Fe<sub>2</sub>SSe [P-6m2] by PET-OMAD-S (machine-learned potential) → unit cell volume (4 atoms) 50.83 Å³
Hf2CTe [P63/mmc] by PET-MAD-S 1.6 (machine-learned potential) → unit cell volume (Z = 2) 139.3 Å³
Co<sub>3</sub>WMo<sub>2</sub>V<sub>3</sub>Ti<sub>3</sub> [Imm2] by DFT (r2SCAN) → unit cell volume (Z = 2) 324.7 Å³
lead silver aluminum selenide (PbAg<sub>2</sub>AlSe<sub>4</sub>) [I222] by DFT (r2SCAN) → unit cell volume (Z = 2) 390.9 Å³, volume per atom 24.43 Å³
thallium copper protactinium sulfide (Tl<sub>2</sub>CuPa<sub>2</sub>S<sub>6</sub>) [C2/m] by r2SCAN+rVV10 → unit cell volume 612.9 Å³, number of atoms in the cell 22
tin hafnium zirconium oxide (Sn<sub>3</sub>HfZr<sub>2</sub>O<sub>9</sub>) [Cmmm] by SevenNet-0 (machine-learned potential) → unit cell volume 443.8 Å³, number of formula units Z 2
indium aluminum nitride (InAlN<sub>2</sub>) [P3m1] by SevenNet-0 (machine-learned potential) → unit cell volume 105.9 Å³, number of formula units Z 2
lithium lanthanum yttrium arsenide (Li<sub>6</sub>LaYAs<sub>4</sub>) [P2/m] by DFT (PBE) → unit cell volume (12 atoms) 221.4 Å³
NiAs-type SnCu [P63/mmc] by optB88-vdW → unit cell volume 81.91 Å³, number of atoms in the cell 4
molybdenum vanadium boride (MoVB<sub>2</sub>) [I4<sub>1</sub>md] by MACE-MPA-0 (machine-learned potential) → unit cell volume 155.3 Å³, number of atoms in the cell 16
indium gallium phosphide (InGa<sub>3</sub>P<sub>4</sub>) [P3m1] by r2SCAN+D3(BJ) → unit cell volume (8 atoms) 170.3 Å³
PbSi<sub>2</sub>Ge<sub>3</sub> [P1] by PET-OMat-S (machine-learned potential) → unit cell volume (Z = 1) 151.0 Å³